[DFT (r2SCAN)] Ni7ZnO8 (Amm2) (remark: another spin order may be lower): net magnetic moment = 1.98 μB/formula unit
[DFT (r2SCAN)] Cd4N7Ti8 (R-3m): total magnetization per formula unit = 0.00 μB